First-principles data

With r²SCAN+U+rVV10, we obtain for Tl2SrFeBr6 [P-1] a closest Fe–Br contact distance of 2.59 Å, a closest Sr–Br contact distance of 2.99 Å and a closest Tl–Br contact distance of 3.30 Å.
Calculations on Cs4Pd(PO4)2 [P-1] with DFT (r2SCAN) yield a closest P–O contact distance of 1.51 Å, a closest Pd–O contact distance of 2.03 Å and a closest Cs–O contact distance of 3.01 Å.